Calculated properties

## SnZn4Se5 (No. 119)
r²SCAN results
volume of the unit cell (Z = 2): 504.3 Å³

## europium(II,III) sulfide (Eu3S4) (No. 220)
r2SCAN+rVV10 results
unit cell volume: 620.5 Å³
number of atoms in the cell: 28